DFT results

Compound, Space group, Method, Colour CIELAB (L*), Colour CIELAB (a*), Colour CIELAB (b*), Colour CIELAB (C*)
tetragonal Ca2Ge2RhRu, "P-4m2, no. 115", r2SCAN meta-GGA, 74, 0.00, 8, 8
Pb2As2Po5, P-3m1, r2SCAN+rVV10, 94, 0.00, 2, 2
hexagonal MgRhSn, "P-62m, no. 189", r2SCAN meta-GGA, 77, 2, 15, 15
CsEuS2, P63/mmc, r2SCAN+rVV10, 44, 0.00, -5, 5
tetragonal Ca2Ir3PtSi4, "P-4m2, no. 115", r2SCAN meta-GGA, 80, 3, 11, 11
tetragonal AgAlAu2Te4, "I-42m, no. 121", r2SCAN+rVV10, 42, -3, -20, 20
monoclinic Cu3LaP2, "C2/m, no. 12", r2SCAN meta-GGA, 73, 1, -1, 1
Hf2RhPd, C2/m, r2SCAN meta-GGA, 77, -2, 5, 5
orthorhombic AgAuPd4, "Cmmm, no. 65", r2SCAN meta-GGA, 83, 0.00, 6, 6
tetragonal CuGeNbSi, "P4/nmm, no. 129", r2SCAN meta-GGA, 78, 1, 0.00, 1
tetragonal Au4Cu4Pt, "I4/mmm, no. 139", r2SCAN meta-GGA, 83, 1, 7, 7
tetragonal Al6CaIr, "P4/mmm, no. 123", r2SCAN meta-GGA, 75, -3, -2, 4
Hf3Zr7Ga3Sb3, P-62m, r2SCAN meta-GGA, 77, -1, 1, 2
orthorhombic AlAu2Mg3, "Ibam, no. 72", r2SCAN meta-GGA, 88, 4, 4, 6
tetragonal MgNiSn, "P4/nmm, no. 129", r2SCAN meta-GGA, 66, 15, -4, 16
Pd2Pt4Cu, C2/m, r2SCAN meta-GGA, 89, 1, 4, 4
Y3IrIn5, P-62m, r2SCAN meta-GGA, 75, 4, -2, 5
orthorhombic CaSi (calcium monosilicide), "Pnma, no. 62", r2SCAN meta-GGA, 73, -8, 10, 13
cubic Nb6PtV, "Pm-3, no. 200", r2SCAN meta-GGA, 85, -1, 5, 5
Zr2CBi, R3m, r2SCAN meta-GGA, 75, 2, 4, 4
hexagonal InK6S4, "P63mc, no. 186", r2SCAN+rVV10, 31, 0.00, -9, 9
La2Pd2SnP, P-6m2, r2SCAN meta-GGA, 71, 0.00, 3, 3
Sc4Pt2AgGa, R-3m, r2SCAN meta-GGA, 64, 8, 2, 8
hexagonal IrMgY, "P-62m, no. 189", r2SCAN meta-GGA, 80, 1, 0.00, 1